Task: estimate the HSE result for NaTlF4 (I41/amd).
Answer: calculated band gap 4.0 eV

Task: estimate the r²SCAN+rVV10 result for Na2Si2O5 (Cc).
Answer: formation energy -2.7 eV atom⁻¹
As measured, Na2Si2O5 (monoclinic, P21/c) has a formation enthalpy of -2473.6 kJ/mol (298 K).